First-principles data

When MnNbS4 in P2/m is calculated with rev-vdW-DF2, the unit cell volume (Z = 1) is 110.7 Å³.
We ran HISS on In4GaPAs4 in Imm2 and found that its unit cell volume is 523.5 Å³, its number of formula units Z is 2 and its volume per atom is 26.18 Å³.
We ran PET-MAD-S 1.6 (machine-learned potential) on Cu2PbGeSe4 in I-4 and found that its unit-cell volume (Z = 2) is 405.8 Å³ and its volume per atom is 25.36 Å³.
When Na2Ag4In3 in P-3m1 is calculated with r2SCAN meta-GGA, the unit-cell volume is 184.8 Å³ and the number of atoms in the cell is 9.
We ran r2SCAN meta-GGA on WRu3 in I4/mmm and found that its volume of the unit cell is 225.5 Å³ and its number of atoms in the cell is 16.
When Co2AlSi in Fm-3m is calculated with DFT (PBEsol), the volume of the conventional unit cell is 172.1 Å³ and the number of formula units Z is 4.
We ran DFT (PBEsol) on InSnBi in P3m1 and found that its cell volume (Z = 1) is 83.39 Å³.
When TiPt2Al in Fm-3m is calculated with BEEF-vdW, the volume of the unit cell (Z = 4) is 249.9 Å³ and the volume per atom is 15.62 Å³.
When AgCuAl2 in P2/m is calculated with EAM (force field) (remark: doubtful: it relaxed to a cell whose proportions differ from the given one's by over 8%), the volume of the unit cell is 62.42 Å³ and the number of formula units Z is 1.
When NaCuTiF6 in P312 is calculated with PET-MAD-S 1.6 (machine-learned potential), the unit cell volume (9 atoms) is 109.3 Å³.
We ran r2SCAN meta-GGA on NiAu2 in Cmmm and found that its unit cell volume (Z = 4) is 183.1 Å³ and its volume per atom is 15.26 Å³.
We ran r2SCAN+D3(BJ)-ATM on SrCaSnO4 in Pmc21 and found that its unit cell volume (Z = 2) is 193.3 Å³.
We ran DFT (PBEsol) on WTaAl2 in Cmmm and found that its conventional cell volume is 125.8 Å³ and its number of atoms in the cell is 8.
We ran DFT-LDA on NbNi7 in Fm-3m (remark: doubtful) and found that its unit cell volume (32 atoms) is 348.9 Å³.
When LaLuIn2O6 in R32 is calculated with r2SCAN meta-GGA, the unit cell volume (hexagonal axes) is 406.1 Å³ and the number of atoms in the cell is 30.
When eta-carbide-type Zr4Pd2O is calculated with r2SCAN meta-GGA, the unit cell volume (112 atoms) is 1954 Å³.
When TaP in I41md is calculated with r2SCAN meta-GGA, the unit-cell volume is 126.0 Å³ and the number of atoms in the cell is 8.
We ran r2SCAN+U on Na3Co(AsO4)(BO3) in P21/m and found that its cell volume V (26 atoms) is 299.8 Å³.
We ran r2SCAN+rVV10 on Sn2Ge2STe3 in Pm and found that its cell volume is 227.0 Å³ and its number of atoms in the cell is 8.
When PtHg in P4/mmm is calculated with RPBE, the conventional cell volume is 37.10 Å³ and the number of formula units Z is 1.
When Li2TaNbO6 in R-3 is calculated with PET-OMat-S+D3(BJ) (machine-learned potential), the volume of the unit cell (hexagonal axes, 30 atoms) is 321.2 Å³.
When W3GeSi5 in Cm is calculated with PET-MAD-S 1.6 (machine-learned potential), the conventional cell volume (Z = 2) is 245.0 Å³.
We ran DFT (PBEsol) on Sr2TiHfO6 in P4/mmm and found that its volume of the conventional unit cell is 129.5 Å³ and its number of atoms in the cell is 10.
We ran r2SCAN meta-GGA on Hf5Ni3 in P4/mmm and found that its unit cell volume (8 atoms) is 138.9 Å³.